Computed values

With HSE06, we obtain for a (10$\bar{1}$0)-oriented Ru$_5$Ir surface (P$\bar{6}$2m, hexagonal) (8.1 Å slab) a calculated electronic band gap of 0.00 eV.
With r2SCAN+SOC, we obtain for lautite (CuAsS) (remark: The undoped crystal's own electrons and holes change the coefficient by 10 μV/K or more up to 10¹⁹ per cm³ at 300 K, up to 10²⁰ at 600 K and up to 10²⁰ at 900 K, and the second set's often at heavier doping and lower temperature too. Those values, of which some even have their sign reversed, hang on the overlap, and on giving electrons and holes the same relaxation time. r2SCAN can close a real gap. HSE06 gives these bands a gap of 0.57 eV) a Seebeck coefficient α at 300 K without doping of -54 uV/K, a Seebeck coefficient α at 600 K without doping of -67 uV/K and a Seebeck coefficient α at 900 K without doping of -61 uV/K.
Calculations on β-hafnium oxide phosphate with r2SCAN yield an electron band mass of 1.70 mₑ.
With r2SCAN, we obtain for Ba$_2$MgCu$_3$As$_4$ (P$\bar{4}$m2, tetragonal) a reflectance dip wavelength of 670 nm and a dip reflectivity R$_{dip}$ of 29 %.
Calculations on TiTaCAs (P63mc) with r2SCAN yield an elastic stiffness constant C$_{11}$ of 353 GPa, an elastic stiffness constant C$_{12}$ of 110 GPa, an elastic stiffness constant C$_{13}$ of 138 GPa, an elastic stiffness constant C$_{33}$ of 381 GPa and an elastic stiffness constant C$_{44}$ of 181 GPa.
Calculations on Zr3MoIr2 (Cmmm) with r2SCAN yield a formation energy from the elements of -0.70 eV/atom.
With r2SCAN, we obtain for ZnMoO4 (C2/m) a m$_h$* along b of 4.4 mₑ, a m$_h$* (12° from a*) of 5.7 mₑ and a m$_h$* (12° from c) of 16 mₑ.
Calculations on AlHfTaO$_6$ (P2$_1$/c, monoclinic) with r2SCAN yield a theoretical density of 8.33 g/cm3, a formation energy with respect to competing phases of 48 meV per atom and an atomization energy per atom of 7.24 eV/atom.